Calculated properties

Task: estimate the r2SCAN meta-GGA result for FeCo2Be2Si (P-3m1) (remark: the magnetic order is undecided).
Answer: maximum local moment m_max 1.50 μ_B, magnetization 0.25 T and magnitude of the spin polarisation P at the Fermi energy 39 %

Task: estimate the r2SCAN+U result for NiHfO3 (R3c).
Answer: maximum local moment m_max 1.68 μ_B, magnetization 0.00 T and energy advantage of parallel spin alignment over the best alternative arrangement -16 meV per magnetic atom

Task: estimate the r2SCAN meta-GGA result for MnSi2 (P6222) (remark: the magnetic order is undecided).
Answer: maximum local moment m_max 1.17 μ_B, magnetization 0.34 T, magnitude of the spin polarisation P at the Fermi energy 100 % and energy advantage of parallel spin alignment over the best alternative arrangement 1 meV per magnetic atom

Q: What does r2SCAN+rVV10 give for Zn6Mn2As2Te5 (I-4m2)?
A: The maximum local moment m_max is 4.02 μ_B, the magnetization is 0.00 T and the energy advantage of parallel spin alignment over the best alternative arrangement is -426 meV per magnetic atom.

Measurements on Co5Gd (P6/mmm) find a saturation magnetisation of 0.363 T (CaCu5 type).
Q: What does r2SCAN meta-GGA give for Co5Gd (P6/mmm)?
A: The maximum local moment m_max is 7.30 μ_B, the magnetization is 0.10 T, the magnitude of the spin polarisation P at the Fermi energy is 80 % and the energy advantage of parallel spin alignment over the best alternative arrangement is -63 meV per magnetic atom.

Q: What does r2SCAN+rVV10 give for FeAlSb (P3m1)?
A: The maximum local moment m_max is 2.74 μ_B and the magnitude of the spin polarisation P at the Fermi energy is 10 %.

Task: estimate the r2SCAN meta-GGA result for CrNi2Ir (Pnma).
Answer: maximum local moment m_max 2.36 μ_B, magnetization 0.26 T, magnitude of the spin polarisation P at the Fermi energy 65 % and energy advantage of parallel spin alignment over the best alternative arrangement 13 meV per magnetic atom

Task: estimate the r2SCAN meta-GGA result for FeAs3 (P-1).
Answer: maximum local moment m_max 1.19 μ_B, magnetization 0.00 T, magnitude of the spin polarisation P at the Fermi energy 0.00 % and energy advantage of parallel spin alignment over the best alternative arrangement -27.2 meV per magnetic atom

Q: What does r2SCAN meta-GGA give for GaCo4Mn2Ge (R-3m)?
A: The maximum local moment m_max is 3.05 μ_B, the magnetization is 1.18 T, the magnitude of the spin polarisation P at the Fermi energy is 56 % and the energy advantage of parallel spin alignment over the best alternative arrangement is 88 meV per magnetic atom.

Q: What does r2SCAN meta-GGA give for BaTi4Cu2 (P4/nmm) (remark: the magnetic order is undecided)?
A: The maximum local moment m_max is 0.10 μ_B, the magnetization is 0.02 T and the magnitude of the spin polarisation P at the Fermi energy is 1 %.

Task: estimate the HSE06 hybrid DFT result for NaFeTi3O8 (Cm).
Answer: maximum local moment m_max 3.92 μ_B, magnetization 0.00 T and energy advantage of parallel spin alignment over the best alternative arrangement -89 meV per magnetic atom

Task: estimate the r2SCAN+U result for RhNiO3 (R-3).
Answer: maximum local moment m_max 1.55 μ_B and energy advantage of parallel spin alignment over the best alternative arrangement 76 meV per magnetic atom

Task: estimate the r2SCAN meta-GGA result for FeMn2B2 (P4/mbm).
Answer: maximum local moment m_max 2.37 μ_B, magnetization 1.71 T, magnitude of the spin polarisation P at the Fermi energy 43 % and energy advantage of parallel spin alignment over the best alternative arrangement 50 meV per magnetic atom

Task: estimate the DFT (PBEsol) result for CoCaN (P42/mmc).
Answer: maximum local moment m_max 0.82 μ_B, magnetization 0.00 T, magnitude of the spin polarisation P at the Fermi energy 0.00 % and energy advantage of parallel spin alignment over the best alternative arrangement -37 meV per magnetic atom

Q: What does r2SCAN meta-GGA give for Zn2PtTi (Fm-3m)?
A: The maximum local moment m_max is 0.57 μ_B, the magnetization is 0.00 T, the magnitude of the spin polarisation P at the Fermi energy is 0.00 % and the energy advantage of parallel spin alignment over the best alternative arrangement is -10 meV per magnetic atom.

Task: estimate the r2SCAN meta-GGA result for Fe3Al8 (C2/c).
Answer: maximum local moment m_max 1.18 μ_B, magnetization 0.00 T, magnitude of the spin polarisation P at the Fermi energy 0.00 % and energy advantage of parallel spin alignment over the best alternative arrangement -53 meV per magnetic atom